Computed values

Ag2ZnPbTe4 (I-42m), under 2 GPa by MACE-MPA-0 (machine-learned potential) → lowest optical phonon at the zone centre (negative if imaginary) 21.63 cm⁻¹
Ta2Pd (Fmmm) by PET-MAD-S 1.6 (machine-learned potential) → lowest optical phonon at the zone centre (negative if imaginary) 58.22 cm⁻¹
Ca4Pt2FeNiN2 (I4/mmm), +1.6% (001) biaxial strain, out-of-plane dimension fixed by GGA-PBEsol → lowest optical phonon at the zone centre (negative if imaginary) 26.99 cm⁻¹
CuMnAs (P4/nmm) by r²SCAN (remark: not the ground state; doubtful: it relaxed to a cell whose proportions differ from the given one's by over 8%) → lowest optical phonon at the zone centre (negative if imaginary) 75.25 cm⁻¹